DFT results

r2SCAN+rVV10 run on AsTeCl (#156), 300 K finished: cutoff frequency for 50% of the phonon heat transport = 48 cm-1, cutoff frequency for 90% of the phonon heat transport = 117 cm-1